DFT results

| Compound | Space group | Method | Result |
|---|---|---|---|
| Nb3As3I2Br | No. 8 | GGA-PBE | unit cell volume 460.4 Å³; number of atoms in the cell 18; volume per atom 25.58 Å³ |
| ZnMg5 | No. 38 | HSEsol | unit-cell volume 249.8 Å³; number of formula units Z 2 |
| CrNi4MgO7 | No. 12 | HSE | cell volume 496.1 Å³; number of formula units Z 4 |
| PbVNi2 | No. 59 | r²SCAN | cell volume (Z = 4) 265.3 Å³ |
| MnZn3PrN4 | No. 10 | r²SCAN | volume of the unit cell 443.9 Å³; number of formula units Z 4 |
| TiO2 | No. 137 | r²SCAN | cell volume V (Z = 10) 454.5 Å³ |
| Tl2WO4 | P-3m1 | r²SCAN | cell volume V 280.0 Å³; number of atoms in the cell 14; volume per atom 20.00 Å³ |
| Zr2Bi2O7 | No. 4 | r²SCAN | cell volume (44 atoms) 634.0 Å³; volume per atom 14.41 Å³ |
| beta-SrBr2 | Fm-3m | GGA-PBEsol | cell volume (12 atoms) 389.5 Å³ |
| Ir5Cr | No. 189 | SevenNet-l3i5 (machine-learned potential) | unit cell volume 84.81 Å³; number of formula units Z 1; volume per atom 14.13 Å³ |
| FeAl2Si | P63/mmc | HSE | cell volume V (8 atoms) 103.4 Å³ |
| MgHgSi2P4 | I-4 | r²SCAN | cell volume 335.8 Å³; number of atoms in the cell 16 |